Computed values

Compound & Symmetry & Theory & Density of states N(E) averaged over approximately E_F ± 0.4 eV [states/eV per atom] \\
\hline
MoRh & Amm2 & r2SCAN & 0.770 \\